1. In2PSb (P-4m2): r²SCAN unit cell volume 120.9 Å³, number of atoms in the cell 4, volume per atom 30.23 Å³
2. ScNiCuZn (F-43m): r²SCAN unit cell volume 222.2 Å³, number of atoms in the cell 16
3. Ni₉Si₂O₁₅ (P1): r²SCAN+U volume of the unit cell (26 atoms) 257.9 Å³, volume per atom 9.920 Å³
4. CuAlTiSe₄ (I-4): SCAN unit cell volume (Z = 2) 337.4 Å³